cadmium diarsenide (CdAs2) [I4122], conduction electrons
functional: PBEsol on HSE06 bands + SOC
drift mobility along the a axis at 300 K: 250 cm2/V·s
μ_drift (∥ c, 300 K): 720 cm2/V·s

Rh7Ir2 intermetallic [P-3m1], (01-12) surface plane
functional: r2SCAN+rVV10
specific surface energy: 2.89 J/m²

VWPt2 intermetallic [Cmmm]
functional: r2SCAN meta-GGA
density of states at the Fermi level with spin-orbit coupling: 0.56 per eV per atom
atomization energy per atom with SOC: 6.04 eV atom⁻¹

Sr2Ru4Si2AsP [Amm2]
functional: DFT-LDA
E_f: -0.79 eV atom⁻¹

PtIn6Ge2O9 [Fm-3m], In on Pt's site
functional: r2SCAN with HSE06 band edges
zero-phonon line energy E_ZPL for capture of a hole by the defect with charge -1: 1.99 eV
reorganization energy for hole capture by the q = -1 defect: 0.35 eV
mean energy of the phonons coupled to hole capture by a centre of charge -1: 52 meV
Huang–Rhys factor S (lower bound, hole capture, q = -1): 6.6
ΔE_b (classical, nonradiative hole capture, q = -1): 1.95 eV
luminescence peak if a centre of charge -1 captures a hole radiatively: 1.65 eV

Ba3MgGeN4 [Pnna]
functional: r2SCAN meta-GGA
energy above the hull (EAH): 0.0 meV atom⁻¹
cohesive energy of the solid: 4.20 eV atom⁻¹
mass density: 5.63 g/cm³

Nb6Zn7 intermetallic [R-3m], (0001) surface plane, terminated by Nb over Zn
functional: r2SCAN meta-GGA
work function Φ: 3.93 eV

WTiSiGe3 [Amm2]
functional: DFT (PBEsol)
resistivity ρ at 300 K: 14.5 μΩ cm

CsRbHfF4Br2 [Cm], m/n superlattice, m = 1, n = 1
functional: DFT (PBEsol)
remark: doubtful
directional harmonic mean hole mass ⟨1/m_h*⟩⁻¹: 3.574 m0

Ca2ZrMoO6 [P-1]
functional: r2SCAN+U
hole effective mass perpendicular to the ab plane: 2.8 m0
hole effective mass m_h* at 4° to the [1−10] axis: 8.3 m0
hole effective mass m_h* at 4° to the [110] axis: 36 m0

wurtz-stannite MgCu2SiS4, Cr-on-Cu substitution, 1/8 substitution
functional: HSE06 hybrid DFT
substitution energy E_sub: 0.16 eV

LiZn(111) (Fd-3m)/ZnS(110) (F-43m) stack
functional: r2SCAN+rVV10
shortest film–substrate distance: 2.20 Å
potential step due to the interface dipole: -1.68 eV

BeCN2 [I-42d], evaluated at temperature T = 300 K
functional: r2SCAN meta-GGA
phonon frequency at 50% of cumulative κ_lat (grain size 100 nm): 163 cm^-1
phonon frequency at 90% of cumulative κ_lat (grain size 100 nm): 328 cm^-1

BaSrCu2O4 [P4/mmm]
functional: r2SCAN shifted to the HSE06 gap
theoretical optical absorption onset relative to E_g: 0.57 eV
direct absorption edge (α = 10 μm⁻¹): 2.54 eV
direct optical absorption coefficient α at λ = 589 nm: 0.00 per μm
maximum theoretical PV efficiency for a 0.5-micrometer-thick absorber (direct absorption only): 9.7 %

lead(II) zirconate (PbZrO3) [P21/c], conduction electrons
functional: r2SCAN + SOC
S (900 K, doping 1e+18 cm⁻³): -752 uV/K
S (900 K, doping 1e+19 cm⁻³): -553 uV/K
S (900 K, doping 1e+20 cm⁻³): -356 uV/K
S (900 K, doping 1e+21 cm⁻³): -162 uV/K

Sc3Ni2Ga3 [P-62m]
functional: r2SCAN meta-GGA
400–700 nm absorption cross section per volume of a sphere in water in the small-particle limit: 17 μm²/μm³
700–1350 nm absorption cross section per volume of a sphere in water in the small-particle limit: 4.3 μm²/μm³

MgCuIn2 intermetallic [Cmcm]
functional: r2SCAN meta-GGA
maximum ρλ over the transport axes: 19.5 ×10⁻¹⁶ Ω m²

gallium aluminum nitride GaAl3N4 [Pmn21]
functional: r2SCAN meta-GGA
largest electro-optic tensor element r_ij: 1.78 pm/V
maximum electro-optic figure of merit n³r: 17.5 pm/V
largest n³r divided by the dielectric constant along the field: 1.86 pm/V

LiWMoO3(PO4)2 [Cm]
functional: r2SCAN+U shifted to the HSE06 gap
long-wavelength refractive index: 2.00
high-frequency dielectric constant ε_∞: 4.02
n at 589 nm: 2.12
Δn(λ → ∞): 0.184
birefringence value (Δn) at λ = 589 nm: 0.290
direct absorption edge (α = 1 μm⁻¹): 2.70 eV

InGa2 intermetallic [P63/mmc]
functional: r2SCAN meta-GGA
Drude plasma frequency: 8.62 eV
RMS Fermi velocity: 12.3 ×10⁵ m/s
ρ_0λ product: 8.48 ×10⁻¹⁶ Ω m²
smallest principal plasma frequency: 8.53 eV
maximum Drude plasma frequency: 8.78 eV
ρλ along the most favorable axis: 8.14 ×10⁻¹⁶ Ω m²

MgGa6Al [P4/mmm], at 10 GPa
functional: HSEsol
atomic volume: 15.4 Å^3/atom

Ag2CuSn intermetallic [P4/mmm]
functional: r2SCAN+rVV10
DOS within ~0.2 eV of E_F: 0.281 states/eV per atom
Fermi velocity averaged over the Fermi surface: 11.70 10⁵ m/s

Bi(0001) bonded to brookite-structured TiO2(001)
functional: r2SCAN+rVV10
remark: this method failed a lab check: a work of adhesion's change between two substrates
work of separation W_sep: 0.33 J/m²
work of adhesion (lesser of the work of separation and twice the metal surface energy): 0.33 J/m²
Young's contact angle: 86 °

ScSbS3 [P21/m]
functional: HSE06 hybrid DFT
theoretical single-layer band gap: 1.49 eV